| formula | symmetry | theory | result |
|---|---|---|---|
| SrIrSn<sub>5</sub> | P4/mmm, No. 123 | r2SCAN | Ir 5d orbital occupancy per atom 8.2; centroid of the occupied Ir 5d PDOS (E<sub>F</sub> = 0) -3.07 eV; Sn 5s orbital occupancy per atom 1.6; centroid of the occupied Sn 5s PDOS (E<sub>F</sub> = 0) -7.24 eV; Sn 5p orbital occupancy per atom 2.6; centroid of the occupied Sn 5p PDOS (E<sub>F</sub> = 0) -3.29 eV |
| Cs<sub>4</sub>SrU<sub>3</sub>O<sub>12</sub> | Im-3m, No. 229 | r2SCAN | O 2p orbital occupancy per atom 4.7; normalized first moment of the occupied O 2p projected density of states about the VBM -1.90 eV |
| Tl<sub>2</sub>TiBrCl<sub>5</sub> | I4mm, No. 107 | r2SCAN+rVV10 | Cl 3p orbital occupancy per atom 5.4; normalized first moment of the occupied Cl 3p projected density of states about the VBM -1.98 eV |
| HfZr | C2/m, No. 12 | r2SCAN | Hf 5d orbital occupancy per atom 3.0; centroid of the occupied Hf 5d PDOS (E<sub>F</sub> = 0) -1.67 eV; Zr 4d orbital occupancy per atom 3.1; centroid of the occupied Zr 4d PDOS (E<sub>F</sub> = 0) -1.66 eV |
| Fe<sub>6</sub>CoAl | P4/mmm, No. 123 | r2SCAN | Fe 3d orbital occupancy per atom 6.8; centroid of the occupied Fe 3d PDOS (E<sub>F</sub> = 0) -2.67 eV; Co 3d orbital occupancy per atom 7.7; centroid of the occupied Co 3d PDOS (E<sub>F</sub> = 0) -2.81 eV; Al 3p orbital occupancy per atom 2.8; centroid of the occupied Al 3p PDOS (E<sub>F</sub> = 0) -3.76 eV |
| Bi<sub>2</sub>InGaO<sub>6</sub> | P2<sub>1</sub>/c, No. 14 | r2SCAN | Bi 6s orbital occupancy per atom 1.8; normalized first moment of the occupied Bi 6s projected density of states about the VBM -8.23 eV; Bi 6p orbital occupancy per atom 1.3; normalized first moment of the occupied Bi 6p projected density of states about the VBM -3.72 eV; In 5s orbital occupancy per atom 0.6; normalized first moment of the occupied In 5s projected density of states about the VBM -5.66 eV |
| Y4UAs5 | I4/m | r2SCAN | As 4p orbital occupancy per atom 3.9; centroid of the occupied As 4p PDOS (E<sub>F</sub> = 0) -2.71 eV |
| PdAu<sub>3</sub>Al | C2/m, No. 12 | r2SCAN | Pd 4d orbital occupancy per atom 9.4; centroid of the occupied Pd 4d PDOS (E<sub>F</sub> = 0) -2.94 eV; Au 5d orbital occupancy per atom 9.7; centroid of the occupied Au 5d PDOS (E<sub>F</sub> = 0) -4.76 eV; Al 3p orbital occupancy per atom 2.4; centroid of the occupied Al 3p PDOS (E<sub>F</sub> = 0) -4.72 eV |
| YPtP | P-6m2, No. 187 | r2SCAN | Y 4d orbital occupancy per atom 2.0; centroid of the occupied Y 4d PDOS (E<sub>F</sub> = 0) -3.13 eV; Pt 5d orbital occupancy per atom 8.9; centroid of the occupied Pt 5d PDOS (E<sub>F</sub> = 0) -4.04 eV; P 3p orbital occupancy per atom 3.8; centroid of the occupied P 3p PDOS (E<sub>F</sub> = 0) -4.16 eV |
| C9H19ClN2O2S2Si | Pc | r2SCAN+rVV10 | C 2p orbital occupancy per atom 2.9; normalized first moment of the occupied C 2p projected density of states about the VBM -5.41 eV; O 2p orbital occupancy per atom 4.6; normalized first moment of the occupied O 2p projected density of states about the VBM -5.05 eV; S 3p orbital occupancy per atom 4.3; normalized first moment of the occupied S 3p projected density of states about the VBM -1.93 eV |
| Sc2HfGa9 | P4/mmm | r2SCAN | Ga 4p orbital occupancy per atom 2.1; centroid of the occupied Ga 4p PDOS (E<sub>F</sub> = 0) -4.05 eV |
| La<sub>4</sub>O<sub>3</sub>N | Cmmm, No. 65 | r2SCAN | La 5d orbital occupancy per atom 1.6; centroid of the occupied La 5d PDOS (E<sub>F</sub> = 0) -3.13 eV; La 4f orbital occupancy per atom 0.2; centroid of the occupied La 4f PDOS (E<sub>F</sub> = 0) -2.97 eV; O 2p orbital occupancy per atom 4.7; centroid of the occupied O 2p PDOS (E<sub>F</sub> = 0) -5.19 eV |
| Ra<sub>2</sub>Cu<sub>2</sub>CmNbO<sub>8</sub> | P4/mmm, No. 123 | r2SCAN+U | Cu 3d orbital occupancy per atom 9.3; normalized first moment of the occupied Cu 3d projected density of states about the VBM -4.30 eV; Cm 6d electron count per atom (filled states) 1.2; centroid of the occupied Cm 6d PDOS (VBM set to zero) -3.68 eV; Cm 5f electron count per atom (filled states) 7.1; centroid of the occupied Cm 5f PDOS (VBM set to zero) -1.28 eV |
| Ca<sub>2</sub>MgZn | P4/mmm, No. 123 | r2SCAN | Zn 3d orbital occupancy per atom 10; centroid of the occupied Zn 3d PDOS (E<sub>F</sub> = 0) -7.13 eV |
| Ti<sub>3</sub>W | Cmcm, No. 63 | r2SCAN | Ti 3d orbital occupancy per atom 2.9; centroid of the occupied Ti 3d PDOS (E<sub>F</sub> = 0) -1.33 eV; W 5d orbital occupancy per atom 5.3; centroid of the occupied W 5d PDOS (E<sub>F</sub> = 0) -1.71 eV |
| Li<sub>4</sub>Sr<sub>3</sub>Sb<sub>4</sub> | Immm, No. 71 | r2SCAN+rVV10 | Sb 5s orbital occupancy per atom 1.7; centroid of the occupied Sb 5s PDOS (E<sub>F</sub> = 0) -8.72 eV; Sb 5p orbital occupancy per atom 4.7; centroid of the occupied Sb 5p PDOS (E<sub>F</sub> = 0) -1.88 eV |
| KAuZrTe<sub>3</sub> | P2<sub>1</sub>/m, No. 11 | r2SCAN+rVV10 | K 3p orbital occupancy per atom 6.0; normalized first moment of the occupied K 3p projected density of states about the VBM -14.67 eV; Au 5d orbital occupancy per atom 9.7; normalized first moment of the occupied Au 5d projected density of states about the VBM -4.72 eV; Zr 4d orbital occupancy per atom 2.8; normalized first moment of the occupied Zr 4d projected density of states about the VBM -3.03 eV |
| Ba2SrNpO6 | P21/c | r2SCAN+U | O 2p orbital occupancy per atom 4.9; normalized first moment of the occupied O 2p projected density of states about the VBM -1.56 eV |
| Ba<sub>8</sub>Pt<sub>2</sub>Au<sub>3</sub> | C2/m, No. 12 | r2SCAN | Ba 5p orbital occupancy per atom 6.0; centroid of the occupied Ba 5p PDOS (E<sub>F</sub> = 0) -14.34 eV; Pt 5d orbital occupancy per atom 9.5; centroid of the occupied Pt 5d PDOS (E<sub>F</sub> = 0) -2.91 eV; Au 5d orbital occupancy per atom 9.8; centroid of the occupied Au 5d PDOS (E<sub>F</sub> = 0) -4.84 eV |
| ZrPd<sub>6</sub>Sn | P4/mmm, No. 123 | r2SCAN | Sn 5p orbital occupancy per atom 2.5; centroid of the occupied Sn 5p PDOS (E<sub>F</sub> = 0) -4.44 eV |
| La<sub>3</sub>Fe<sub>2</sub>Ge<sub>7</sub> | Cmmm, No. 65 | r2SCAN | Ge 4s orbital occupancy per atom 1.4; centroid of the occupied Ge 4s PDOS (E<sub>F</sub> = 0) -8.47 eV; Ge 4p orbital occupancy per atom 2.7; centroid of the occupied Ge 4p PDOS (E<sub>F</sub> = 0) -2.82 eV |
| ZrCo<sub>3</sub>As<sub>2</sub> | C2/m, No. 12 | r2SCAN | Zr 4d orbital occupancy per atom 3.2; centroid of the occupied Zr 4d PDOS (E<sub>F</sub> = 0) -3.00 eV; Co 3d orbital occupancy per atom 7.9; centroid of the occupied Co 3d PDOS (E<sub>F</sub> = 0) -2.03 eV; As 4s orbital occupancy per atom 1.5; centroid of the occupied As 4s PDOS (E<sub>F</sub> = 0) -12.83 eV |
| Y<sub>2</sub>MnIr<sub>4</sub>Ge<sub>3</sub> | P-4m2, No. 115 | r2SCAN | Y 4d orbital occupancy per atom 2.0; centroid of the occupied Y 4d PDOS (E<sub>F</sub> = 0) -2.90 eV; Mn 3d orbital occupancy per atom 5.6; centroid of the occupied Mn 3d PDOS (E<sub>F</sub> = 0) -2.93 eV; Ir 5d orbital occupancy per atom 8.1; centroid of the occupied Ir 5d PDOS (E<sub>F</sub> = 0) -3.12 eV |
| Rb2SeBr6 | Fm-3m | r2SCAN+rVV10 | Rb 4p orbital occupancy per atom 6.0; normalized first moment of the occupied Rb 4p projected density of states about the VBM -9.26 eV; Se 4p orbital occupancy per atom 3.2; Br 4p orbital occupancy per atom 5.4; normalized first moment of the occupied Br 4p projected density of states about the VBM -1.31 eV |
| Ba<sub>2</sub>LuO<sub>3</sub>Br | P4/nmm, No. 129 | r2SCAN | Ba 5p orbital occupancy per atom 5.9; normalized first moment of the occupied Ba 5p projected density of states about the VBM -11.20 eV; Lu 5d orbital occupancy per atom 1.4; normalized first moment of the occupied Lu 5d projected density of states about the VBM -2.05 eV; Lu 4f orbital occupancy per atom 14; normalized first moment of the occupied Lu 4f projected density of states about the VBM -1.53 eV |
| Ni3Rh3Pt | R-3 | r2SCAN | Ni 3d orbital occupancy per atom 8.7; centroid of the occupied Ni 3d PDOS (E<sub>F</sub> = 0) -2.21 eV; Rh 4d orbital occupancy per atom 8.2; centroid of the occupied Rh 4d PDOS (E<sub>F</sub> = 0) -2.99 eV; Pt 5d orbital occupancy per atom 8.9; centroid of the occupied Pt 5d PDOS (E<sub>F</sub> = 0) -3.93 eV |
| Sr₂PrCu₂GaO₇ | Ima2 | r2SCAN+U | Ga 4p orbital occupancy per atom 0.8; normalized first moment of the occupied Ga 4p projected density of states about the VBM -3.15 eV; O 2p orbital occupancy per atom 5.1; normalized first moment of the occupied O 2p projected density of states about the VBM -2.28 eV |
| HgIn<sub>2</sub>Se<sub>3</sub>S | P1, No. 1 | r2SCAN+rVV10 | Hg 5d orbital occupancy per atom 10; normalized first moment of the occupied Hg 5d projected density of states about the VBM -6.29 eV; In 5s orbital occupancy per atom 1.0; normalized first moment of the occupied In 5s projected density of states about the VBM -5.93 eV; In 5p orbital occupancy per atom 1.6; Se 4p orbital occupancy per atom 4.6 |
| LaZn2 | P6/mmm | r2SCAN | La 5d orbital occupancy per atom 2.8; centroid of the occupied La 5d PDOS (E<sub>F</sub> = 0) -1.80 eV; La 4f orbital occupancy per atom 0.2; centroid of the occupied La 4f PDOS (E<sub>F</sub> = 0) -1.10 eV; Zn 3d orbital occupancy per atom 9.9; centroid of the occupied Zn 3d PDOS (E<sub>F</sub> = 0) -7.25 eV |
| TlBrO<sub>4</sub> | Pnma, No. 62 | r2SCAN | Tl 6s orbital occupancy per atom 2.0; normalized first moment of the occupied Tl 6s projected density of states about the VBM -1.78 eV; Tl 6p orbital occupancy per atom 0.4; normalized first moment of the occupied Tl 6p projected density of states about the VBM -3.36 eV; Br 4p orbital occupancy per atom 1.7; normalized first moment of the occupied Br 4p projected density of states about the VBM -6.55 eV |
| Ta<sub>4</sub>NiB | P4/mcc, No. 124 | r2SCAN | Ta 5d orbital occupancy per atom 4.0; centroid of the occupied Ta 5d PDOS (E<sub>F</sub> = 0) -2.35 eV; Ni 3d orbital occupancy per atom 8.7; centroid of the occupied Ni 3d PDOS (E<sub>F</sub> = 0) -2.61 eV; B 2p orbital occupancy per atom 2.6; centroid of the occupied B 2p PDOS (E<sub>F</sub> = 0) -3.41 eV |
| Na5AlO4 | Pmmn | r2SCAN | Al 3p orbital occupancy per atom 0.8; normalized first moment of the occupied Al 3p projected density of states about the VBM -2.04 eV; O 2p orbital occupancy per atom 5.3; normalized first moment of the occupied O 2p projected density of states about the VBM -1.06 eV |